According to r²SCAN, Nb2BSb (P63/mmc, No. 194) has a η of the EFG at Sb of 0.00, an unsigned quadrupole coupling constant (QCC) of Sb of 204 MHz and a max. NQR freq. (Sb) of 61.1 MHz.
At the HSE level, the (110) surface of Ba2TbNbO6 (I4/m) (ending in O over 2 Ba, from the bulk band edges) (remark: 4f levels left out) shows a surface electron affinity χ of 0.23 eV.
At the HSE level, the (H_i–Si_Hf) defect complex in m-HfO2 (remark: shallow levels aren't counted) shows a most positive stable charge state of 1 e and a most negative thermodynamically stable charge state of -1 e.
According to r²SCAN, ZnMn2V (P4/mmm, No. 123) has an EFG V_zz (V) of -0.44 ×10²¹ V/m², a η of the EFG at V of 0.00, an unsigned quadrupole coupling constant (QCC) of V of 0.558 MHz, a max. NQR freq. (V) of 0.119 MHz, an EFG V_zz (Mn) of 0.66 ×10²¹ V/m² and a η of the EFG at Mn of 0.32.
According to GGA-PBEsol, Cs2NaSbO4 (I-4) (remark: doubtful) has a harmonic average of the effective mass of holes over crystal directions of 3.003 m0.
At the r²SCAN level, Rh5V3Ba (Pnma, No. 62) shows a volume per atom of 16.8 A^3/atom.
According to r²SCAN, ZnNi2Sr (R-3m, No. 166) has a Sr 4d partial density of states at the Fermi level per eV per Sr atom of 0.28, a Ni 3d partial density of states at the Fermi level per eV per Ni atom of 0.60 and a Zn 3d partial density of states at the Fermi level per eV per Zn atom of 0.015.
According to r²SCAN, Sr2IrH5 (I4mm) has a lowest zone-centre optic mode frequency (negative when imaginary) of 114.7 1/cm.
According to r²SCAN, AlCuTeSe(011) (I212121, No. 24) (Te termination above Al and, on the other side, Cu termination above Se) has a mean specific surface energy of 0.43 J/m² and a directionally averaged mean tensile surface stress f of 0.0 N/m.
According to r²SCAN, orthorhombic W3Al2O12 has a formation energy relative to the convex hull of 12 meV atom⁻¹, a cohesive energy per atom of 6.43 eV per atom, a ρ of 5.06 g/cm3 and a ΔH_f (incl. SOC) of -2.585 eV per atom. When it is measured, the density is 5080 kg/m³.
According to r2SCAN+U, PdNi3Mg3O8 (R-3m, No. 166) has a maximum integrated spin magnetization within an atomic sphere of 1.71 μB.
At the r²SCAN level, Al3Pt2Hf (Pmc21, No. 26) shows a calculated energy band gap of 0.00 eV.
At the HSE level, AgHS (Pmc21) shows a conduction-band effective mass of 0.34 m0.
At the sX-LDA level, Pt3Ti3GeSi2 (Imm2, No. 44) shows a calculated energy band gap of 1.13 eV.
At the r2SCAN+U level, MoYSr2O6 (C2/m, No. 12) shows a density of states effective mass for electrons of 2.3 m0, a N_c at room temperature of 8.9e+19 cm^-3, a gap to the next-higher conduction band in the same spin channel of 0.14 eV, a hole effective mass m_p* of 6.8 m0, a hole density-of-states effective mass of 11 m0 and a valence-band effective DOS at room temperature of 9.2e+20 cm^-3.
According to r²SCAN, Na2ZrSe3 (C2/m) has a density of states effective mass for electrons of 0.92 m0, a N_c at room temperature of 2.2e+19 cm^-3, a splitting between the lowest and second-lowest conduction bands of 0.15 eV, a hole effective mass m_p* of 0.76 m0, a hole density-of-states effective mass of 1.2 m0 and a valence-band effective DOS at room temperature of 3.1e+19 cm^-3.
According to r²SCAN, Y2HoSmN4 (P2/m, No. 10) (remark: 4f levels left out) has a formation energy relative to the convex hull of 13 meV atom⁻¹ and a ρ of 7.63 g/cm3.
At the r²SCAN level, NaCaYS3O12 (R3c, No. 161) shows a formation energy relative to the convex hull of 36 meV atom⁻¹, a cohesive energy per atom of 5.05 eV per atom and a ρ of 2.63 g/cm3.
At the r2SCAN+D3(BJ)-ATM level, VNa3Te4 (I-43m, No. 217) shows a volume per atom of 30.0 A^3/atom.
According to r2SCAN+D3(BJ), face-centered cubic Kr has a conduction-band effective mass of 0.47 m0. Measurements on it find an electron mass of 0.5 m_e (solid, from Wannier series of methyl iodide impurity, impurity absorption spectra).
According to r2SCAN with spin–orbit coupling, CB electrons in SnRb2Cl6 (Fm-3m, No. 225) has a Seebeck coefficient S at T = 900 K and doping concentration 1e+18 cm⁻³ of -548 uV/K, a Seebeck coefficient S at T = 900 K and doping concentration 1e+19 cm⁻³ of -351 uV/K and a Seebeck coefficient S at T = 900 K and doping concentration 1e+20 cm⁻³ of -168 uV/K.
According to DD-RSH-CAM, the point defect As_S in Ga4CdAs4S (R3m, No. 160) has a (0/-1) acceptor level above the valence band of 0.04 eV and a (0/-1) acceptor level below the conduction band of 1.39 eV.
According to MACE-MPA-0 (machine-learned potential), Cs2NaAsBrCl5 (I4mm) has a volume per atom of 31.5 A^3/atom.
At the r²SCAN level, USm2Sr3N6 (C2/m, No. 12) shows a formation energy from the elements of -1.46 eV per atom.
According to r2SCAN+rVV10, CdBiSb (P1) has a resistivity × MFP, worst axis of 27.9 ×10⁻¹⁶ Ω m².
At the r²SCAN level, MgIrGa3 (P21/m) shows a DOS(E_F) of 0.26 per eV per atom.
According to r²SCAN, Rb2Sc12Ge3S12 (C2/m) has a bulk modulus K of 61 GPa.
At the r2SCAN+rVV10 with HSE06 band edges level, Cs2O(0001) (R-3m)/C(111) (Fd-3m), coincidence cell 4 shows a valence-band edge of Cs2O above that of C of 1.88 eV and a conduction-band edge of Cs2O above that of C of -1.16 eV.
According to r²SCAN, Ca5Pd6Ag (Immm) has a position of the reflectivity dip of 460 nm and a R_min at the reflectivity dip of 38 %.
According to r²SCAN, Cr4GeS8 (F-43m, No. 216) has an average phonon wavenumber of 251 1/cm, a Debye temperature from the mean lattice vibrational frequency of 482 K, a widest gap in the phonon density of states of 7 1/cm, a zero-point energy (ZPE) of 46.7 meV atom⁻¹ and a specific heat at constant volume at 298 K of 0.528 J/(g K).
At the HSE06 with spin–orbit coupling level, CB electrons in α-Al2O3 (R-3c, No. 167) shows a Seebeck coefficient S at T = 600 K and doping concentration 1e+18 cm⁻³ of -461 uV/K, a Seebeck coefficient S at T = 600 K and doping concentration 1e+19 cm⁻³ of -267 uV/K and a Seebeck coefficient S at T = 600 K and doping concentration 1e+20 cm⁻³ of -101 uV/K.
According to r²SCAN, Mg2B (Fm-3m, No. 225) has a ρ of 2.04 g/cm3, an E_hull (compound itself excluded from the hull) of 415 meV atom⁻¹ and an electronic density of states at the Fermi level N(E_F) of 0.51 per eV per atom.